First-principles data

compound & space group & system & observed & functional & remark & result \\
\hline
Ba2SrRuO6 & I4/m & - & - & PBEsol+DMFT & not the ground state & linear specific heat coefficient γ 65.45 mJ/(mol K²) \\
Ni3Sb4 & C2/m, monoclinic & - & - & PBEsol+DMFT & - & linear specific heat coefficient γ 8.750 mJ/(mol K²) \\
C49 Si2Zr & - & - & - & r2SCAN meta-GGA & - & phonon entropy at 50 K 2.1 J/(mol K); phonon entropy at 100 K 13.5 J/(mol K); phonon entropy at 200 K 43.8 J/(mol K); phonon entropy at 298 K 68.1 J/(mol K); phonon entropy at 600 K 116.7 J/(mol K); phonon entropy at 1000 K 154.2 J/(mol K) \\
Ni3Pd3Pt2 & Pmmm, orthorhombic & - & - & PBEsol+DMFT & - & linear specific heat coefficient γ 64.376 mJ/(mol K²) \\
MnSi4 & Im-3m, cubic & - & - & PBEsol+DMFT & - & linear specific heat coefficient γ 18.520 mJ/(mol K²) \\
La3O7Sb & Cmcm, orthorhombic & - & - & r2SCAN meta-GGA & - & constant-volume heat capacity (Cv, 50 K) 45 J/(mol K); constant-volume heat capacity (Cv, 100 K) 106 J/(mol K); constant-volume heat capacity (Cv, 200 K) 186 J/(mol K); constant-volume heat capacity (Cv, 298 K) 223 J/(mol K); constant-volume heat capacity (Cv, 600 K) 260 J/(mol K); constant-volume heat capacity (Cv, 1000 K) 268 J/(mol K) \\
B2Ti & R-3m, rhombohedral & - & B2Ti (phase not stated): Sommerfeld coefficient = 1.401 mJ/(mol K²) (traces of a second phase) & PBEsol+DMFT & - & linear specific heat coefficient γ 2.751 mJ/(mol K²) \\
Al2NiSr & R3m, rhombohedral & - & - & PBEsol+DMFT & - & linear specific heat coefficient γ 6.352 mJ/(mol K²) \\
CsH4O5Sb & P-1, triclinic & - & - & r2SCAN meta-GGA & - & constant-volume heat capacity (Cv, 50 K) 42 J/(mol K); constant-volume heat capacity (Cv, 100 K) 76 J/(mol K); constant-volume heat capacity (Cv, 200 K) 128 J/(mol K); constant-volume heat capacity (Cv, 298 K) 162 J/(mol K); constant-volume heat capacity (Cv, 600 K) 211 J/(mol K); constant-volume heat capacity (Cv, 1000 K) 234 J/(mol K) \\
AsSbTi2Zr2 & I4mm, tetragonal & - & - & PBEsol+DMFT & - & linear specific heat coefficient γ 9.708 mJ/(mol K²) \\
Ca3Ag3Ga & C2/m & - & - & r2SCAN meta-GGA & - & energy above the hull (EAH) 40 meV per atom; atomisation energy per atom 2.86 eV atom⁻¹; density of states at the Fermi level 0.60 per eV per atom; bare Sommerfeld coefficient 9.94 mJ/(mol K²); density 4.85 g/cm3 \\
CaLa2Pd4Sb3 & P-4m2, tetragonal & - & - & r2SCAN meta-GGA & - & energy above the hull (EAH) 91 meV per atom; atomisation energy per atom 4.40 eV atom⁻¹; density of states at the Fermi level 0.33 per eV per atom; bare Sommerfeld coefficient 7.8 mJ/(mol K²); density 7.83 g/cm3; E_form (SOC) -1.001 eV atom⁻¹ \\
ZrRhIr & P63/mmc & - & - & r2SCAN meta-GGA & - & energy above the hull (EAH) 57 meV per atom; atomisation energy per atom 6.88 eV atom⁻¹; density of states at the Fermi level 0.63 per eV per atom; bare Sommerfeld coefficient 4.47 mJ/(mol K²); density 13.29 g/cm3; E_form (SOC) -0.785 eV atom⁻¹ \\
Ag2InSSe2 & Cc, monoclinic & - & - & r²SCAN+rVV10 & - & energy above the hull (EAH) 87 meV per atom; atomisation energy per atom 3.21 eV atom⁻¹; density of states at the Fermi level 0.53 per eV per atom; bare Sommerfeld coefficient 7.50 mJ/(mol K²); density 5.62 g/cm3 \\
Ba4O10Po3 & I4/mmm, tetragonal & - & - & r2SCAN meta-GGA & - & energy above the hull (EAH) 16 meV per atom; atomisation energy per atom 4.58 eV atom⁻¹; density of states at the Fermi level 0.002 per eV per atom; bare Sommerfeld coefficient 0.09 mJ/(mol K²); density 7.30 g/cm3; E_form (SOC) -1.934 eV atom⁻¹ \\
BiCoLa2Y & P4/mmm, tetragonal & - & - & r²SCAN+rVV10 & - & energy above the hull (EAH) 91 meV per atom; atomisation energy per atom 4.57 eV atom⁻¹; density of states at the Fermi level 0.77 per eV per atom; bare Sommerfeld coefficient 9.05 mJ/(mol K²); density 7.44 g/cm3; E_form (SOC) -0.487 eV atom⁻¹ \\
Ag4Rh3 & I4/mmm, tetragonal & - & - & PBEsol+DMFT & - & linear specific heat coefficient γ 22.778 mJ/(mol K²) \\
L10 NiPt & - & - & Pt0.5Ni0.5 (alloy, disordered fcc, Fm-3m): Sommerfeld coefficient = 12.81 mJ/(mol K²) (polycrystal, disordered, low-temperature specific heat) & PBEsol+DMFT & - & linear specific heat coefficient γ 14.148 mJ/(mol K²) \\
NV2Zn(11-20) slab & R-3m, rhombohedral & 5.7 Å film & - & PBEsol+DMFT & - & linear specific heat coefficient γ 12.172 mJ/(mol K²) \\
CaLa2Ni2 & P2/m & - & - & PBEsol+DMFT & - & linear specific heat coefficient γ 11.955 mJ/(mol K²) \\
TiSnSe3 & P21/m & - & - & r²SCAN+rVV10 & - & energy above the hull (EAH) 81 meV per atom; atomisation energy per atom 4.19 eV atom⁻¹; density of states at the Fermi level 0.23 per eV per atom; bare Sommerfeld coefficient 2.70 mJ/(mol K²); density 5.49 g/cm3; E_form (SOC) -0.889 eV atom⁻¹ \\
As3Au & Pmm2, orthorhombic & - & - & r2SCAN meta-GGA & - & energy above the hull (EAH) 120 meV per atom; atomisation energy per atom 2.92 eV atom⁻¹; density of states at the Fermi level 0.31 per eV per atom; bare Sommerfeld coefficient 2.96 mJ/(mol K²); density 8.76 g/cm3; E_form (SOC) 0.087 eV atom⁻¹ \\
Ir3Ru & Cmmm, orthorhombic & - & - & PBEsol+DMFT & - & linear specific heat coefficient γ 8.840 mJ/(mol K²) \\
Au2BaO16S4 & C2/m, monoclinic & - & - & r2SCAN meta-GGA & - & phonon entropy at 50 K 62 J/(mol K); phonon entropy at 100 K 156 J/(mol K); phonon entropy at 200 K 320 J/(mol K); phonon entropy at 298 K 453 J/(mol K); phonon entropy at 600 K 757 J/(mol K); phonon entropy at 1000 K 1021 J/(mol K) \\